First-principles data

r2SCAN+rVV10 gives tetragonal Rb$_4$Te$_4$Zr (space group No. 137) a cell volume V (18 atoms) of 822.8 Å³. r2SCAN meta-GGA predicts that Ca3Ga3N5 (space group P-1) has a cell volume V (Z = 2) of 303.4 Å³. r2SCAN meta-GGA gives monoclinic CuMgPd$_4$ (space group No. 12) a cell volume V (12 atoms) of 173.6 Å³. DFT (PBE) predicts that tetragonal KLaNb$_2$O$_6$ (space group No. 123) has a cell volume V of 133.4 Å³ and a number of atoms in the cell of 10. r2SCAN meta-GGA predicts that orthorhombic Ir$_2$Ti$_3$W$_3$ (space group No. 25) has a cell volume V (8 atoms) of 123.8 Å³ and a volume per atom of 15.47 Å³. r2SCAN+rVV10 predicts that Pa2O3Cl4 (space group C2/m) has a cell volume V of 827.3 Å³, a number of formula units Z of 4 and a volume per atom of 22.98 Å³. HSE06 hybrid DFT predicts that lime (calcium oxide) has a cell volume V of 110.5 Å³ and a number of formula units Z of 4. r2SCAN+rVV10 gives orthorhombic GaO$_6$SbTi (space group No. 44) a cell volume V of 762.5 Å³ and a number of formula units Z of 8. r2SCAN+rVV10 predicts that monoclinic CeRb$_2$Te$_4$U (space group No. 10) has a cell volume V of 315.5 Å³ and a number of atoms in the cell of 8. HSE06 hybrid DFT predicts that hexagonal AlCW$_2$ (space group No. 194) has a cell volume V of 104.9 Å³ and a number of formula units Z of 2. r2SCAN+rVV10 predicts that trigonal P$_2$PdRe (space group No. 164) has a cell volume V (Z = 1) of 58.00 Å³ and a volume per atom of 14.50 Å³. PET-MAD-S 1.6 (machine-learned potential) predicts that AuSnSb (space group P3m1) has a cell volume V (3 atoms) of 76.29 Å³. DFT (PBEsol) predicts that trigonal Ag$_4$GaIn$_3$Zn$_4$ (space group No. 156) has a cell volume V of 214.3 Å³ and a number of formula units Z of 1. PET-MAD-S 1.6 (machine-learned potential) predicts that hexagonal PdScSi (space group No. 194) has a cell volume V of 98.93 Å³ and a number of formula units Z of 2. r2SCAN+rVV10 gives tetragonal Cs$_2$I$_4$Sn (space group No. 139) a cell volume V of 711.2 Å³, a number of formula units Z of 2 and a volume per atom of 50.80 Å³. r2SCAN meta-GGA gives rhombohedral Al$_2$B$_6$Ga (space group No. 166) a cell volume V (hexagonal axes) of 237.0 Å³ and a number of atoms in the cell of 27. optPBE-vdW predicts that tetragonal ordered Cd$_{0.5}$Zn$_{0.5}$GeAs$_2$ (space group No. 82) has a cell volume V of 405.1 Å³ and a number of atoms in the cell of 16. r2SCAN+rVV10 predicts that triclinic C$_{26}$H$_{36}$N$_4$O$_8$Zn (space group No. 2) has a cell volume V (Z = 1) of 642.8 Å³. r2SCAN meta-GGA predicts that Hf2ZrNi4As4 (space group Pm) has a cell volume V of 175.1 Å³ and a number of formula units Z of 1. r2SCAN+rVV10 predicts that rhombohedral Mn$_3$MoO$_6$ (space group No. 148) has a cell volume V (hexagonal axes) of 685.3 Å³ and a number of atoms in the cell of 60. DFT (PBEsol) predicts that orthorhombic GeHf$_3$O$_8$ (space group No. 65) has a cell volume V (24 atoms) of 278.6 Å³. r2SCAN meta-GGA predicts that orthorhombic Ag$_2$BaSnTe$_4$ (space group No. 23) has a cell volume V (Z = 2) of 555.8 Å³ and a volume per atom of 34.74 Å³. r2SCAN meta-GGA gives orthorhombic MoTaV (space group No. 74) a cell volume V (Z = 4) of 191.0 Å³ and a volume per atom of 15.92 Å³. HSE06 hybrid DFT predicts that orthorhombic germanium dioxide (space group No. 31) has a cell volume V (Z = 10) of 286.2 Å³ and a volume per atom of 9.540 Å³. HSE06 hybrid DFT predicts that Zr3Rh2PdAl3 (space group P-62m) has a cell volume V (Z = 1) of 154.7 Å³. r2SCAN+rVV10 predicts that orthorhombic CsH$_3$MgN$_2$ (space group No. 62) has a cell volume V of 376.9 Å³ and a number of atoms in the cell of 28. PBE+U gives monoclinic AsGdP$_2$ (space group No. 12) a cell volume V (32 atoms) of 650.9 Å³. DFT (PBEsol) predicts that Ti2PtCuAl4 (space group Amm2) has a cell volume V of 245.1 Å³ and a number of atoms in the cell of 16. r2SCAN meta-GGA gives CuTlTe2 (space group I-42d) a cell volume V of 503.1 Å³ and a number of formula units Z of 4. DFT (PBE) predicts that chalcopyrite zinc tin phosphide has a cell volume V of 371.7 Å³, a number of atoms in the cell of 16 and a volume per atom of 23.23 Å³. SevenNet-l3i5+D3(BJ) (machine-learned potential) predicts that monoclinic ordered GaTe$_{0.375}$Se$_{0.375}$S$_{0.25}$ (space group No. 6) has a cell volume V of 417.3 Å³ and a number of atoms in the cell of 16. DFT (PBEsol) gives orthorhombic Cu$_3$Mo (space group No. 59) a cell volume V (8 atoms) of 99.48 Å³.